First-principles data

## benitoite-type BaSi4O9, As_Si center, Wyckoff 6k, (x, y, z) = (0.45, 0.03, 0.25), lowest defect E_f over the allowed chemical potential range
r²SCAN with HSE06 band edges results
charge-state +1 formation energy (EF at the VB maximum): -1.36 eV
charge-state 0 formation energy (EF at the VB maximum): 2.31 eV
charge-state -1 formation energy (EF at the VB maximum): 5.37 eV

## stibioclaudetite (SbAsO3), vanadium dopant on an As site, growth conditions giving the lowest defect formation energy
r²SCAN+rVV10 with HSE06 band edges results
charge-state -4 formation energy (EF at the VB maximum): 16.86 eV

## Cu2O3 (space group Fdd2, no. 43), Li_i center, assuming phase equilibrium with the bulk decomposition products
r²SCAN with HSE06 band edges results
remark: further charges may be stable
charge-state +1 formation energy (EF at the VB maximum): -0.41 eV

## Al2Ca3N4 (space group C2/c, no. 15), Al_N center, Wyckoff site 8f, x = 0.12, y = 0.32, z = 0.02, optimal growth conditions for forming this defect
r²SCAN with HSE06 band edges results
charge-state +4 formation energy (EF at the VB maximum): -0.68 eV
charge-state +1 formation energy (EF at the VB maximum): 4.54 eV
charge-state 0 formation energy (EF at the VB maximum): 6.31 eV
charge-state -1 formation energy (EF at the VB maximum): 8.81 eV
charge-state -2 formation energy (EF at the VB maximum): 11.98 eV

## paracelsian-type Ga2SrSi2O8, V_Si center, Wyckoff site 4e at 0.45, 0.7, 0.06, growth conditions giving the lowest defect formation energy
r²SCAN with HSE06 band edges results
charge-state +2 formation energy (EF at the VB maximum): 3.43 eV
charge-state +1 formation energy (EF at the VB maximum): 4.16 eV
charge-state 0 formation energy (EF at the VB maximum): 6.11 eV
charge-state -1 formation energy (EF at the VB maximum): 9.07 eV
charge-state -2 formation energy (EF at the VB maximum): 12.39 eV
charge-state -3 formation energy (EF at the VB maximum): 16.34 eV

## Zn2SeS (space group R3m), Se on S's site, in the growth that favours it most
r²SCAN with HSE06 band edges results
charge-state 0 formation energy (EF at the VB maximum): -0.09 eV

## SnHgCu2S4 (space group I-42m, no. 121), N_S center, growth conditions giving the lowest defect formation energy
r²SCAN with HSE06 band edges results
charge-state 0 formation energy (EF at the VB maximum): 3.59 eV
charge-state -1 formation energy (EF at the VB maximum): 3.62 eV

## BiInO3 (space group Pna21), In vacancy, in the growth that favours it most
r²SCAN with HSE06 band edges results
charge-state +3 formation energy (EF at the VB maximum): 1.76 eV
charge-state -3 formation energy (EF at the VB maximum): 6.86 eV

## coesite (SiO2), N_O center, Wyckoff site 8f, x = 0.21, y = 0.46, z = 0.98, optimal growth conditions for forming this defect
r²SCAN with HSE06 band edges results
charge-state 0 formation energy (EF at the VB maximum): 2.53 eV
charge-state -1 formation energy (EF at the VB maximum): 6.11 eV

## MgGeTe2 (space group R-3m, no. 166), Ge_i center, growth conditions giving the lowest defect formation energy
r²SCAN+rVV10 with HSE06 band edges results
remark: further charges may be stable
charge-state +2 formation energy (EF at the VB maximum): 0.37 eV
charge-state +1 formation energy (EF at the VB maximum): 0.99 eV
charge-state 0 formation energy (EF at the VB maximum): 1.62 eV

## SrSi7P10 (space group P1, no. 1), Si_P center, 1a (0.92, 0.64, 0.16), allowed μi giving the lowest defect ΔHf
r²SCAN with HSE06 band edges results
charge-state +1 formation energy (EF at the VB maximum): 0.33 eV
charge-state 0 formation energy (EF at the VB maximum): 1.49 eV
charge-state -1 formation energy (EF at the VB maximum): 2.29 eV

## Sc2ZnO4 (space group Fd-3m, no. 227), F_O center, growth conditions giving the lowest defect formation energy
r²SCAN with HSE06 band edges results
charge-state +1 formation energy (EF at the VB maximum): -2.75 eV
charge-state 0 formation energy (EF at the VB maximum): 2.11 eV

## Cu2CdSiS4 (space group Pmn21), S vacancy, site 4b at 0.22 0.84 0.87, in the growth that favours it most
r²SCAN with HSE06 band edges results
charge-state +2 formation energy (EF at the VB maximum): 1.14 eV
charge-state +1 formation energy (EF at the VB maximum): 2.03 eV
charge-state 0 formation energy (EF at the VB maximum): 1.79 eV
charge-state -1 formation energy (EF at the VB maximum): 3.73 eV
charge-state -2 formation energy (EF at the VB maximum): 5.90 eV

## Li2CaGeO4 (space group I-42m), Ca vacancy, in the growth that favours it most
r²SCAN with HSE06 band edges results
charge-state +2 formation energy (EF at the VB maximum): 3.54 eV
charge-state -1 formation energy (EF at the VB maximum): 5.34 eV
charge-state -2 formation energy (EF at the VB maximum): 7.22 eV

## GeSeS (space group P21/c), Se on Ge's site, in the growth that favours it most
r²SCAN+rVV10 with HSE06 band edges results
remark: further charges may be stable
charge-state +2 formation energy (EF at the VB maximum): 0.10 eV
charge-state +1 formation energy (EF at the VB maximum): 1.04 eV
charge-state 0 formation energy (EF at the VB maximum): 1.50 eV

## C2H9BKN (space group P21/c), H vacancy, site 4e at 0.1 0.54 0.23, in equilibrium with the phases into which the crystal would decompose
r²SCAN+rVV10 with HSE06 band edges results
remark: further charges may be stable
charge-state +1 formation energy (EF at the VB maximum): -0.98 eV
charge-state 0 formation energy (EF at the VB maximum): 1.45 eV
charge-state -1 formation energy (EF at the VB maximum): 5.91 eV

## ZnCd2Te3 (space group Cc, no. 9), Li_Zn center, growth conditions giving the lowest defect formation energy
r²SCAN+rVV10 with HSE06 band edges results
charge-state 0 formation energy (EF at the VB maximum): 0.92 eV
charge-state -1 formation energy (EF at the VB maximum): 0.98 eV

## Ga2CuAsTe2 (space group I-4m2, no. 119), C_As center, growth conditions giving the lowest defect formation energy
r²SCAN+rVV10 with HSE06 band edges results
charge-state 0 formation energy (EF at the VB maximum): 2.30 eV
charge-state -1 formation energy (EF at the VB maximum): 2.33 eV

## β-SrCN2 (space group R-3m, no. 166), H_i center, growth conditions giving the lowest defect formation energy
r²SCAN with HSE06 band edges results
charge-state +1 formation energy (EF at the VB maximum): -0.39 eV
charge-state 0 formation energy (EF at the VB maximum): 2.83 eV
charge-state -1 formation energy (EF at the VB maximum): 4.69 eV

## ScYO3 (space group Pnma, no. 62), V_Y center, growth conditions giving the lowest defect formation energy
r²SCAN with HSE06 band edges results
charge-state +3 formation energy (EF at the VB maximum): 3.05 eV
charge-state +1 formation energy (EF at the VB maximum): 3.43 eV
charge-state 0 formation energy (EF at the VB maximum): 5.49 eV
charge-state -1 formation energy (EF at the VB maximum): 5.94 eV
charge-state -2 formation energy (EF at the VB maximum): 7.33 eV
charge-state -3 formation energy (EF at the VB maximum): 8.92 eV

## Sr3BO3P (space group P6_3/mmc, no. 194), V_P center, growth conditions giving the lowest defect formation energy
r²SCAN with HSE06 band edges results
charge-state +2 formation energy (EF at the VB maximum): -1.13 eV
charge-state +1 formation energy (EF at the VB maximum): -0.17 eV
charge-state 0 formation energy (EF at the VB maximum): 2.42 eV
charge-state -1 formation energy (EF at the VB maximum): 5.72 eV

## Al2Cu2TeS3 (space group C2, no. 5), N_Te center, growth conditions giving the lowest defect formation energy
r²SCAN with HSE06 band edges results
remark: further charges may be stable
charge-state 0 formation energy (EF at the VB maximum): 2.65 eV
charge-state -1 formation energy (EF at the VB maximum): 3.18 eV

## C21H14BrClN2 (space group P-1), F on Cl's site, in equilibrium with the phases into which the crystal would decompose
r²SCAN+rVV10 with HSE06 band edges results
charge-state 0 formation energy (EF at the VB maximum): -0.07 eV

## β-Ga2O3, Br_O center, most favourable growth environment for this defect, position 4i, (x, y, z) = (0.16, 0, 0.61)
r²SCAN with HSE06 band edges results
remark: further charges may be stable
charge-state 0 formation energy (EF at the VB maximum): 3.21 eV